[DFT (r2SCAN)] CaMg2CdTeSe3 in Immm (remark: doubtful: the cell and its end members may not have kept one structure): energy of mixing from CaMg2CdSe4 and CaMg2CdTe4 in the I4/mmm structure = 36.81 meV/atom